Calculated properties

Q: What does HISS give for tetragonal Cu4W (I4/m)?
A: The cell volume V is 125.3 Å³ and the number of atoms in the cell is 10.

Task: estimate the rVV10 result for tetragonal SrIn2F4 (I4/mmm).
Answer: volume of the conventional unit cell (14 atoms) 266.0 Å³ and volume per atom 19.00 Å³

Q: What does r2SCAN give for tetragonal Ga4Co2Fe (I4/mmm) (remark: doubtful)?
A: The unit cell volume (Z = 2) is 185.8 Å³.

Q: What does r2SCAN give for hexagonal SnPt2Y (P6_3/mmc)?
A: The cell volume V (8 atoms) is 161.4 Å³.

Task: estimate the r2SCAN result for monoclinic HfW2ZrC4 (C2/m).
Answer: unit cell volume 182.1 Å³, number of atoms in the cell 16 and volume per atom 11.38 Å³

Q: What does r2SCAN+U+rVV10 give for monoclinic Cu4O5 (C2)?
A: The unit-cell volume is 180.4 Å³ and the number of formula units Z is 2.

Task: estimate the r2SCAN result for orthorhombic CoScSi2 (Cmcm).
Answer: unit-cell volume 219.4 Å³ and number of atoms in the cell 16

Q: What does SG4 give for hexagonal AuTi6Te2 (P-62m)?
A: The volume of the conventional unit cell (9 atoms) is 160.8 Å³.

Task: estimate the HSE06+D3 result for triclinic C16H4F6As2S2 (P-1).
Answer: cell volume 391.2 Å³ and number of atoms in the cell 30

Q: What does PBEsol give for orthorhombic Sn8CdAu (C222)?
A: The cell volume is 513.6 Å³ and the number of atoms in the cell is 20.

Q: What does rigid-ion Morse (force field) give for α-quartz GeO2 (P3_221)?
A: The unit-cell volume (9 atoms) is 149.6 Å³.

Q: What does PET-MAD-S 1.6 (machine-learned potential) give for trigonal GaB5P6 (P31m)?
A: The unit-cell volume is 154.5 Å³ and the number of atoms in the cell is 12.

Q: What does PBEsol give for Pt4VSi3 (Pm)?
A: The cell volume is 118.8 Å³ and the number of formula units Z is 1.

Task: estimate the r2SCAN result for hexagonal AlZr4C2P (P-6m2).
Answer: volume of the conventional unit cell 133.1 Å³, number of atoms in the cell 8 and volume per atom 16.64 Å³

Task: estimate the SevenNet-0 (machine-learned potential) result for orthorhombic AlTaZrC (Imm2).
Answer: cell volume V (Z = 8) 514.5 Å³

Q: What does r2SCAN give for orthorhombic AlGa2P3 (Cmc2_1)?
A: The unit cell volume is 488.9 Å³ and the number of formula units Z is 4.

Task: estimate the r2SCAN result for triclinic RuCaBa2Sb3 (P-1).
Answer: unit cell volume (Z = 10) 2418 Å³

Task: estimate the r2SCAN result for monoclinic Ir3Ni4Y2Ba2H2 (C2/m).
Answer: unit cell volume 549.6 Å³, number of formula units Z 2 and volume per atom 21.14 Å³

Task: estimate the revPBE result for NbP (F-43m).
Answer: unit cell volume 176.6 Å³ and number of formula units Z 4

Task: estimate the B3LYP result for B2 AuEr.
Answer: unit cell volume 46.70 Å³, number of atoms in the cell 2 and volume per atom 23.35 Å³

Q: What does r2SCAN give for cubic MoGe (P2_13)?
A: The cell volume V (8 atoms) is 122.8 Å³.

Task: estimate the PBE result for hexagonal Be7Mg (P-6m2).
Answer: volume of the unit cell (8 atoms) 77.09 Å³

Task: estimate the PBEsol result for orthorhombic GaFe2Sb (Pmn2_1).
Answer: cell volume 117.6 Å³ and number of formula units Z 2

Q: What does r2SCAN give for MgNiRhIn (F-43m)?
A: The conventional cell volume (Z = 4) is 240.6 Å³.

Q: What does HISS give for Ba2AlTe4 (P21/m)?
A: The unit cell volume (14 atoms) is 517.4 Å³ and the volume per atom is 36.96 Å³.

Task: estimate the rev-vdW-DF2 result for GeBi3SbS7 (P3m1).
Answer: cell volume (Z = 1) 296.3 Å³ and volume per atom 24.69 Å³

Q: What does PET-OMAD-S (machine-learned potential) give for hexagonal PdLaAs (P6_3/mmc)?
A: The unit cell volume is 130.8 Å³ and the number of atoms in the cell is 6.

Q: What does PBE+U give for hexagonal Mn6SrBa5O18 (P-6m2)?
A: The unit cell volume (30 atoms) is 399.6 Å³.

Task: estimate the PBEsol result for cubic Al3Zr.
Answer: volume of the conventional unit cell (4 atoms) 67.54 Å³

Q: What does PBE+D3(BJ) give for hexagonal MoSnS2Se2 (P-6m2)?
A: The volume of the conventional unit cell is 124.3 Å³ and the number of formula units Z is 1.

Q: What does MACE-MPA-0+D3(BJ) (machine-learned potential) give for rhombohedral CdSbSe3 (R-3)?
A: The unit cell volume (hexagonal axes) is 826.2 Å³ and the number of formula units Z is 6.

Q: What does PBEsol give for tetragonal CdVHf (I4mm)?
A: The unit cell volume is 107.8 Å³, the number of formula units Z is 2 and the volume per atom is 17.96 Å³.